First-principles data

rhombohedral Al2MgLa4 (R-3m) by r2SCAN meta-GGA -> imaginary part of the interband dielectric function at 0.5 eV 46, imaginary part of the interband dielectric function at 0.75 eV 43, imaginary part of the interband dielectric function at 1 eV 33, imaginary part of the interband dielectric function at 1.25 eV 28, imaginary part of the interband dielectric function at 1.5 eV 30, imaginary part of the interband dielectric function at 2 eV 20
monoclinic Ta2TiS6 (C2/m) by r2SCAN+rVV10 -> imaginary part of the interband dielectric function at 3 eV 3.3, imaginary part of the interband dielectric function at 5 eV 7.8
V5Mn4Rh (P4/mmm) by r2SCAN meta-GGA -> imaginary part of the interband dielectric function at 0.5 eV 74, imaginary part of the interband dielectric function at 0.75 eV 41, imaginary part of the interband dielectric function at 1 eV 29, imaginary part of the interband dielectric function at 1.25 eV 27, imaginary part of the interband dielectric function at 1.5 eV 25, imaginary part of the interband dielectric function at 2 eV 19
tetragonal ZnFeCa2N (P4/mmm) by r2SCAN meta-GGA -> imaginary part of the interband dielectric function at 0.5 eV 39, imaginary part of the interband dielectric function at 0.75 eV 20, imaginary part of the interband dielectric function at 1 eV 14, imaginary part of the interband dielectric function at 1.25 eV 12, imaginary part of the interband dielectric function at 1.5 eV 11, imaginary part of the interband dielectric function at 2 eV 12
Pt2Te3S (C2/m) by r2SCAN+rVV10 -> imaginary part of the interband dielectric function at 0.5 eV 4.7, imaginary part of the interband dielectric function at 0.75 eV 11, imaginary part of the interband dielectric function at 1 eV 11, imaginary part of the interband dielectric function at 1.25 eV 16, imaginary part of the interband dielectric function at 1.5 eV 19, imaginary part of the interband dielectric function at 2 eV 20
Sr2GeSi (P21/m) by r2SCAN meta-GGA -> imaginary part of the interband dielectric function at 3 eV 13, imaginary part of the interband dielectric function at 5 eV 6.1
orthorhombic AgPrAs2 (Pnma) by r2SCAN meta-GGA -> imaginary part of the interband dielectric function at 3 eV 15, imaginary part of the interband dielectric function at 5 eV 8.7
tetragonal Al4Ga3ZnBa2 (P-4m2) by r2SCAN meta-GGA -> imaginary part of the interband dielectric function at 0.5 eV 62, imaginary part of the interband dielectric function at 0.75 eV 36, imaginary part of the interband dielectric function at 1 eV 24, imaginary part of the interband dielectric function at 1.25 eV 18, imaginary part of the interband dielectric function at 1.5 eV 21, imaginary part of the interband dielectric function at 2 eV 29
cubic Zn3PdSc (Pm-3m) by r2SCAN meta-GGA -> imaginary part of the interband dielectric function at 0.5 eV 133, imaginary part of the interband dielectric function at 0.75 eV 70, imaginary part of the interband dielectric function at 1 eV 47, imaginary part of the interband dielectric function at 1.25 eV 36, imaginary part of the interband dielectric function at 1.5 eV 19, imaginary part of the interband dielectric function at 2 eV 9.6
orthorhombic Zn6Ir11B6 (Pmmm) by r2SCAN meta-GGA -> imaginary part of the interband dielectric function at 0.5 eV 46, imaginary part of the interband dielectric function at 0.75 eV 30, imaginary part of the interband dielectric function at 1 eV 28, imaginary part of the interband dielectric function at 1.25 eV 24, imaginary part of the interband dielectric function at 1.5 eV 21, imaginary part of the interband dielectric function at 2 eV 19
PdPt2AgB (P4/mmm) by r2SCAN meta-GGA -> imaginary part of the interband dielectric function at 3 eV 8.3, imaginary part of the interband dielectric function at 5 eV 4.8
BaBiSb (Cmcm) by r2SCAN+rVV10 -> imaginary part of the interband dielectric function at 0.5 eV 33, imaginary part of the interband dielectric function at 0.75 eV 23, imaginary part of the interband dielectric function at 1 eV 19, imaginary part of the interband dielectric function at 1.25 eV 13, imaginary part of the interband dielectric function at 1.5 eV 8.3, imaginary part of the interband dielectric function at 2 eV 8.1
orthorhombic InRhMg3 (Cmcm) by r2SCAN meta-GGA -> imaginary part of the interband dielectric function at 0.5 eV 45, imaginary part of the interband dielectric function at 0.75 eV 48, imaginary part of the interband dielectric function at 1 eV 42, imaginary part of the interband dielectric function at 1.25 eV 27, imaginary part of the interband dielectric function at 1.5 eV 26, imaginary part of the interband dielectric function at 2 eV 16
tetragonal AlIr5Mg2B2 (P4/mbm) by r2SCAN meta-GGA -> imaginary part of the interband dielectric function at 3 eV 12, imaginary part of the interband dielectric function at 5 eV 9.9
trigonal PdBiSe (P3m1) by r2SCAN meta-GGA -> imaginary part of the interband dielectric function at 0.5 eV 5.4, imaginary part of the interband dielectric function at 0.75 eV 16, imaginary part of the interband dielectric function at 1 eV 43, imaginary part of the interband dielectric function at 1.25 eV 38, imaginary part of the interband dielectric function at 1.5 eV 36, imaginary part of the interband dielectric function at 2 eV 33
tetragonal AlNi7Sb2P2 (I4/mmm) by r2SCAN meta-GGA -> imaginary part of the interband dielectric function at 0.5 eV 65, imaginary part of the interband dielectric function at 0.75 eV 57, imaginary part of the interband dielectric function at 1 eV 44, imaginary part of the interband dielectric function at 1.25 eV 47, imaginary part of the interband dielectric function at 1.5 eV 39, imaginary part of the interband dielectric function at 2 eV 19